Simulation summary

## fcc ErH3
DFT (r2SCAN) results
hull distance: 91 meV/atom
density of states at the Fermi level: 0.06 per eV per atom
γ_bare: 0.60 mJ/(mol K²)
crystal density: 8.69 g/cm^3
lab value: ErH3 (hexagonal, P-3c1): density = 7.6 g/cm³ (approximate)

## Pd8Zn2Si (Immm)
DFT (r2SCAN) results
hull distance: 64 meV/atom
cohesive energy per atom: 4.10 eV/atom
density of states at the Fermi level: 0.31 per eV per atom
γ_bare: 7.9 mJ/(mol K²)
crystal density: 10.32 g/cm^3

## FeRhSe2 (P-4m2)
r²SCAN+rVV10 results
hull distance: 142 meV/atom
cohesive energy per atom: 4.33 eV/atom
density of states at the Fermi level: 0.36 per eV per atom
γ_bare: 3.44 mJ/(mol K²)
crystal density: 6.57 g/cm^3

## LaPtIn2 (Cmcm)
DFT (r2SCAN) results
hull distance: 33 meV/atom
cohesive energy per atom: 4.47 eV/atom
density of states at the Fermi level: 0.55 per eV per atom
γ_bare: 5.16 mJ/(mol K²)
crystal density: 9.38 g/cm^3
formation energy E_f calculated with spin–orbit coupling (SOC): -0.860 eV/atom

## Y2Ag4Zn3 (Fmmm)
DFT (r2SCAN) results
hull distance: 0.0 meV/atom
cohesive energy per atom: 3.02 eV/atom
density of states at the Fermi level: 0.50 per eV per atom
γ_bare: 10.53 mJ/(mol K²)
crystal density: 8.01 g/cm^3

## Hf2Ti3C4 (C2/m)
DFT (r2SCAN) results
hull distance: 51 meV/atom
cohesive energy per atom: 7.30 eV/atom
density of states at the Fermi level: 0.25 per eV per atom
γ_bare: 5.40 mJ/(mol K²)
crystal density: 8.26 g/cm^3
formation energy E_f calculated with spin–orbit coupling (SOC): -0.941 eV/atom

## Ti5NiSb2 (I4/mcm)
DFT (r2SCAN) results
hull distance: 15 meV/atom
cohesive energy per atom: 4.65 eV/atom
density of states at the Fermi level: 0.90 per eV per atom
γ_bare: 17.04 mJ/(mol K²)
crystal density: 6.51 g/cm^3
formation energy E_f calculated with spin–orbit coupling (SOC): -0.508 eV/atom

## Sc3Te2 (Pnma)
DFT (r2SCAN) results
hull distance: 2 meV/atom
cohesive energy per atom: 4.41 eV/atom
density of states at the Fermi level: 0.42 per eV per atom
γ_bare: 5.00 mJ/(mol K²)
crystal density: 5.43 g/cm^3
formation energy E_f calculated with spin–orbit coupling (SOC): -1.080 eV/atom

## Tm2Co3Ga9 (Cmcm)
DFT (r2SCAN) results
hull distance: 0.0 meV/atom
density of states at the Fermi level: 0.34 per eV per atom
γ_bare: 11.2 mJ/(mol K²)
crystal density: 8.97 g/cm^3

## Sr11Ca3 (Immm)
DFT (r2SCAN) results
hull distance: 64 meV/atom
cohesive energy per atom: 1.80 eV/atom
density of states at the Fermi level: 0.86 per eV per atom
γ_bare: 28.3 mJ/(mol K²)
crystal density: 2.34 g/cm^3

## Nb4MoSn2Si (I4/mcm)
DFT (r2SCAN) results
hull distance: 42 meV/atom
cohesive energy per atom: 5.63 eV/atom
density of states at the Fermi level: 0.65 per eV per atom
γ_bare: 12.24 mJ/(mol K²)
crystal density: 8.58 g/cm^3
formation energy E_f calculated with spin–orbit coupling (SOC): -0.318 eV/atom

## FrEuMnSe3 (Cmcm)
r²SCAN+rVV10 results
hull distance: 27 meV/atom
density of states at the Fermi level: 0.60 per eV per atom
γ_bare: 8.46 mJ/(mol K²)
crystal density: 5.70 g/cm^3
formation energy E_f calculated with spin–orbit coupling (SOC): -1.524 eV/atom

## Ba8Ca (I4/mmm)
DFT (r2SCAN) results
hull distance: 14 meV/atom
cohesive energy per atom: 2.03 eV/atom
density of states at the Fermi level: 1.03 per eV per atom
γ_bare: 21.78 mJ/(mol K²)
crystal density: 3.28 g/cm^3

## YNiZn2 (Cmcm)
DFT (r2SCAN) results
hull distance: 36 meV/atom
cohesive energy per atom: 3.32 eV/atom
density of states at the Fermi level: 0.58 per eV per atom
γ_bare: 5.44 mJ/(mol K²)
crystal density: 6.63 g/cm^3

## CuIn (C2/m)
DFT (r2SCAN) results
hull distance: 27 meV/atom
cohesive energy per atom: 3.18 eV/atom
density of states at the Fermi level: 0.24 per eV per atom
γ_bare: 1.12 mJ/(mol K²)
crystal density: 8.58 g/cm^3

## MnCo3Ga2 (Cmmm)
DFT (r2SCAN) results
hull distance: 14 meV/atom
cohesive energy per atom: 4.05 eV/atom
density of states at the Fermi level: 0.44 per eV per atom
γ_bare: 6.24 mJ/(mol K²)
crystal density: 8.73 g/cm^3